DFT results

We ran VASP (PBEsol with hybrid band edges) on BAs, doped with 10^18.72 cm⁻³ Be, grown at 900 °C with anion share 0.33 and found that its log₁₀ of the free-hole density nh in cm⁻³ is 18.72, its acceptor ionisation energy is 0.0474 eV and its supersaturation Δμ is -0.236 eV.

We ran r2SCAN+U on Sr4Mn3O9 (space group Cm) and found that its theoretical density is 5.19 g/cc and its formation energy with respect to competing phases is 38 meV atom⁻¹.

When TiNi2Si2 (space group I4/mmm) (without spin polarization) is calculated with r2SCAN meta-GGA, the calculated band-gap energy is 0.00 eV.

When Sc2Pd (space group I4/mcm) is calculated with DFT (PBE), the magnetic moment per atom is 0.26 Bohr magnetons per atom.